## Rb2NbI5Cl (space group I4mm)
r2SCAN+rVV10 results
maximum integrated spin magnetization within an atomic sphere: 0.61 Bohr magnetons

## Sc4SnO (space group C2/c)
DFT (r2SCAN) results
bare Drude plasma energy: 1.01 eV
minimum unscreened plasma energy over polarizations: 0.79 eV
position of the lowest plasmon resonance: 9.59 eV
solar absorptance of an opaque sample: 48 %
light transmittance τ_v of a 10 nm layer: 32 %
width of the hyperbolic region: 0.00 eV

## Zr2MnVPt4 (space group Cmmm)
PET-OMat-S (machine-learned potential) results
enthalpy of formation: -0.7 eV/atom

## HgTe (space group Pnnm)
r2SCAN+rVV10 results
enthalpy of formation: -0.2 eV/atom
observed: HgTe (F-43m): formation enthalpy = -7.6 kcal/mol (298 K)

## infinite-layer SrCuO2 (space group P4/mmm)
r2SCAN+U results
net magnetization: 0.0 Bohr magnetons per atom

## Ni (100) [Fm-3m] contact on BiVO4 (010) [C2/c]
r2SCAN+rVV10 with HSE06 band edges results
remark: this method failed a lab check: a barrier's change between two metals on one substrate
Schottky barrier height for electrons: 0.606 eV
Schottky barrier height for holes: 2.53 eV

## hP12-WB2 (space group P63/mmc)
DFT (r2SCAN) results
density of states at the Fermi energy: 0.25 per eV per atom

## Fe3Si (110) [Fm-3m] on top of InGaAs2 (112) [P-4m2] [zincblende (110)]
r2SCAN+rVV10 results
remark: this method failed a lab check: work of separation
W_sep: 2.06 J m-2

## CuIn2PS2 (space group I-4m2), substitutional C impurity at the P site, at the chemical potential limit most favorable to the defect
r2SCAN with HSE06 band edges results
formation energy ΔE_f with the Fermi level at the center of the bandgap: 2.16 eV

## Ag8Al (space group I4/mmm)
r2SCAN+SOC results
calculated bandgap: 0.0 eV

## CsMoO2(NO3)3 (space group C2)
DFT (r2SCAN) results
bulk modulus divided by modulus of rigidity: 2.01
compressional wave velocity: 2.54 km/s
transverse speed of sound: 1.39 km/s
average elastic wave velocity v_m: 1.55 km/s
T_Debye: 185 K
minimum lattice thermal conductivity: 0.47 W m⁻¹ K⁻¹

## LiAlPo2 (space group I-42d)
r2SCAN+rVV10 results
enthalpy of formation: -0.6 eV/atom